| compound | space group | case | functional | remark | result |
|---|---|---|---|---|---|
| LiYSc4S8 | R3m | - | hybrid DFT (HSE06) | - | calculated direct band gap 2.81 eV; calculated E_gap with SO coupling 2.78 eV |
| monoclinic SrNiSi2O6 | #15 | T/K = 600 | r2SCAN+U | - | lattice thermal conductivity κ_L 3.4 W m-1 K-1; phonon thermal conductivity of the isotopically pure crystal 3.4 W m-1 K-1; phonon thermal conductivity κ_ph in grains of size 100 nm 2.8 W m-1 K-1; lattice thermal diffusivity (D_lat) 1.1 mm²/s; isochoric volumetric heat capacity 3.19 MJ/(m³ K); heat-capacity-weighted anharmonic linewidth-to-frequency ratio in percent 3.0 |
| C8H2Ni2O6 | R-3 | - | hybrid DFT (HSE06) | - | calculated direct band gap 2.88 eV |
| calcium metaborate(I) | - | - | r2SCAN+rVV10 | - | shear modulus μ 43 GPa; modulus of elasticity 111 GPa |
| trigonal Hg3ZnSeSTe2 | #156 | SL with (m, n) = (1, 1) | SCAN | - | formation enthalpy -0.24 eV/atom |
| YAgSnTe3 | P21/m | - | hybrid DFT (HSE06) | - | calculated electronic band gap 1.28 eV |
| orthorhombic Sr2NiPdGa4 | #38 | - | DFT (r2SCAN) | - | magnitude of e²qQ/h at the Pd site 129 MHz; frequency of the uppermost Pd NQR line 38.6 MHz |
| Sc6TeSe3 | P21/m | - | DFT (r2SCAN) | - | compression modulus 73 GPa |
| monoclinic Li3NpBr8 | #12 | - | r2SCAN+rVV10 | - | effective mass of electrons in the layer plane 4.7 m_e; electron DOS effective mass 7.0 m_e; effective density of states in the conduction band at 300 K 4.7e+20 per cm³; energy of the next same-spin conduction band above the lowest conduction band 0.00 eV; energy separation to the opposite-spin conduction band minimum 0.01 eV; m_h 5.0 m_e |
| glassy indium gallium oxide (Ga/(In+Ga) = 0.21) | - | - | r2SCAN+rVV10 | a learned potential made the glass; this method failed its lab check; its conductivities tend to be low | k_AF (T = 100 K) 0.456 W m-1 K-1; k_AF (T = 150 K) 0.598 W m-1 K-1; k_AF (T = 200 K) 0.696 W m-1 K-1; k_AF (T = 250 K) 0.763 W m-1 K-1; k_AF (T = 400 K) 0.863 W m-1 K-1; k_AF (T = 500 K) 0.892 W m-1 K-1 |
| monoclinic Rb3Cu8S6 | #12 | - | DFT (r2SCAN) | - | mean imaginary part of the interband dielectric function from 800 to 2500 nm 1.4 |
| L12 Mn3Ir | Pm-3m | dilute Zn solute | DFT (r2SCAN) | it replaces Mn | solution energy E_sol at solute saturation -0.07 eV; ΔV on adding the solute -0.6 Å³ per solute atom |
| ε-tellurium tetraiodide | - | +2.25% strain along [001], no Poisson relaxation | DFT (LDA) | - | m_e* 1.22 m_e |
| Ti5Rh | Cmcm | - | DFT (r2SCAN) | - | shear modulus μ 44 GPa; modulus of elasticity 119 GPa |
| 6H-SrMnO3 | P63/mmc | - | DFT (r2SCAN) | - | volume per atom 11.3 Å³/atom |
| monoclinic vanadium pentafluoride | #9 | at a pressure of 2 GPa | DD-r2SCANH | - | calculated electronic band gap 7.97 eV |